Computed values

r2SCAN+U+rVV10 gives Mn2 O7 Si2 in Cm a calculated band gap of 1.9 eV.
HSE06 predicts that tantalum oxide nitride in P2₁3 has a calculated band gap of 3.6 eV. Measurements on TaON (P21/c) find a band gap of 2.5 eV.
r2SCAN predicts that F3 Li2 Na1 in Immm has a calculated band gap of 8.6 eV.
r2SCAN predicts that B1 Os3 Re1 in P-3m1 has a calculated band gap of 0.0 eV.
PBEsol gives fluorite-type SrCl2 in Fm-3m (at 1 GPa) a calculated band gap of 5.3 eV. Experiment gives SrCl2 (Fm-3m) at ambient pressure a band gap of 7.5 eV.
PBE0 predicts that Al1 As3 Ga2 in I-4m2 (keeping the In₂AlAs₃ lattice) has a calculated band gap of 1.1 eV.
r2SCAN gives Ac1 Cu1 Sn1 in P-6m2 a calculated band gap of 0.0 eV.
r2SCAN gives B1 Cu1 Ir1 in Fddd a calculated band gap of 0.0 eV.
HSE06 gives calcium metaniobate in Pbcn a calculated band gap of 5.3 eV.
HSE06 predicts that B4 N4 P4 Se3 in C2/m has a calculated band gap of 2.8 eV.
GW (G0W0@PBE) predicts that ordered Hf₀.₅Ti₀.₅GeO₄ in C2/m ((010) biaxial strain, ε = -2%) has a calculated band gap of 3.2 eV.
PBE gives InGaAs2 in P3m1 (-2% biaxial strain in the (10-10) plane) a calculated band gap of 0.0 eV. In experiments on Ga0.5In0.5As (alloy), the band gap is 0.8 eV (polycrystal, 100 K, direct, n = 5e16 to 2.5e18 cm-3, photoconductivity).